DFT results

Sr2CoN2 (No. 139) was studied in r2SCAN, where its unit cell volume equals 185.5 Å³ and its number of atoms in the cell equals 10.